First-principles data

compound; symmetry; theory; result
orthorhombic Y7Au2Se2; Imm2; r2SCAN; "unit cell volume 579.7 Å³; number of atoms in the cell 22"
cubic CdZnV4O8; F-43m; LDA; "volume of the unit cell 570.2 Å³; number of formula units Z 4"
orthorhombic AuSbF4; Cmmm; rev-vdW-DF2; "cell volume V (12 atoms) 223.4 Å³; volume per atom 18.62 Å³"
cubic AgSeF6; Fm-3m; MS1; unit cell volume (Z = 4) 576.5 Å³